## Ca3IrO6 [P21/c]
r2SCAN meta-GGA results
effective electron mass at 15° to the ab-plane normal: 0.87 m_e
me* along b: 1.5 m_e
me* (15° from [100]): 1.8 m_e

## SrV2O4 [Pmmn]
r²SCAN+U results
a-axis electron effective mass: 6.0 m_e
electron effective mass along the c axis: 6.7 m_e
me* along b: 32 m_e